formula  space group  case  experiment  functional  remark  result
Al6N3PAs2  P31m  -  -  PET-OMAD-S (machine-learned potential)  -  lowest optical phonon at the zone centre (negative if imaginary) 116.9 cm⁻¹
InGaZnO4  P2/m  Zn on Ga's site next to a vacancy of In, an ordered alloy  -  HSE06  Zn_Ga–v_In(-4) can rearrange into a lower defect; Zn_Ga–v_In(-4) may not be converged; Zn_Ga–v_In can rearrange into a lower defect  net spin moment (charge -4) 0 μB
KZr(HPO4)(PO4)  P2/c, no. 13  potassium vacancy (V(K)), reduced coordinates (0, 0.02, 0.25), position 2e  -  r2SCAN with HSE06 band edges  further charges may be stable  transition level above valence band (0/-1) 1.75 eV; transition level below conduction band (0/-1) 4.43 eV
K2ThGe2O6  C2/m, no. 12  -  -  r²SCAN  -  energy above hull 32 meV/atom; cohesive energy 5.38 eV/atom; density 4.88 g/cm³; formation energy with spin-orbit coupling -2.433 eV/atom
BaTiO3  C2221, no. 20  -  BaTiO3 (P4mm): electronic permittivity 5.76 (approximate, square of visible refractive index 2.4)  r²SCAN  -  strongest Raman line 192 cm-1; strongest Raman line percent of area 18; strongest Raman line efficiency 990 ×10⁻⁹ per cm per sr; total Raman efficiency 5400 ×10⁻⁹ per cm per sr; mean electronic permittivity 5.17
Fr2Ag3Cl5  C2/m, no. 12  -  -  TASK  -  calculated band gap 3.93 eV
CuCdZnTe3  C2/m, no. 12  (001) surface plane  -  r2SCAN+rVV10  -  surface energy 0.31 J/m2
ZnC4N6  Pnma, no. 62  -  -  r2SCAN+rVV10  -  electron mass (along a) 0.76 m_e; electron mass (along b) 3.1 m_e; electron mass (along c) 12 m_e